Calculations on BaGe$_{4}$Si$_{2}$ in Cmcm with r²SCAN+rVV10 yield a conventional cell volume of 609.6 Å³ and a number of atoms in the cell of 28. Calculations on magnesium alanate (MgAl$_{2}$H$_{8}$) in P$\bar{3}$m1 with r²SCAN+D3(BJ) yield a conventional cell volume (Z = 1) of 133.2 Å³. With PBE0, we obtain for Ba$_{8}$O$_{32}$RhSr$_{23}$ in Pmmm a conventional cell volume (64 atoms) of 1154 Å³. With r²SCAN, we obtain for Fe$_{4}$Pt in R$\bar{3}$m a conventional cell volume (hexagonal axes) of 191.1 Å³ and a number of formula units Z of 3. With r²SCAN, we obtain for Nb$_{2}$Ta in Cmmm a conventional cell volume (Z = 4) of 216.5 Å³. With LDA, we obtain for BiScO3 in R3c a conventional cell volume (hexagonal axes, 30 atoms) of 396.4 Å³. With MS0, we obtain for AsBaFZn in P4/nmm a conventional cell volume of 171.3 Å³ and a number of formula units Z of 2. Calculations on Mo$_{3}$S$_{7}$ in C2 with r²SCAN+rVV10 yield a conventional cell volume (80 atoms) of 1554 Å³. With r²SCAN, we obtain for ClLuS in Pmmn a conventional cell volume of 158.3 Å³, a number of formula units Z of 2 and a volume per atom of 26.39 Å³. With r²SCAN, we obtain for F$_{13}$Mn$_{4}$Tl$_{3}$ in I4/mmm a conventional cell volume of 556.4 Å³, a number of formula units Z of 2 and a volume per atom of 13.91 Å³. With PET-OMat-S (machine-learned potential), we obtain for F$_{5}$Li$_{2}$MoO in Cm a conventional cell volume (18 atoms) of 201.1 Å³. Calculations on Re9CN2 in P-62m with PET-OMAD-S (machine-learned potential) yield a conventional cell volume of 145.4 Å³ and a number of formula units Z of 1. With r²SCAN, we obtain for Al$_{2}$C$_{2}$CrZr$_{3}$ in P3m1 a conventional cell volume of 128.6 Å³ and a number of atoms in the cell of 8. Calculations on Cd$_{2}$MgO$_{4}$Zn in Amm2 with MACE-MPA-0 (machine-learned potential) yield a conventional cell volume (16 atoms) of 231.7 Å³. With PBEsol, we obtain for TiSnO4 in Cmmm a conventional cell volume of 135.1 Å³ and a number of formula units Z of 2. With PBEsol, we obtain for CuTa in R$\bar{3}$m a conventional cell volume (hexagonal axes, Z = 3) of 89.80 Å³.